Calculated properties

BC8 Si, substitutional Mg impurity, 1 in 64 by r2SCAN meta-GGA -> substitution energy E_sub 1.2 eV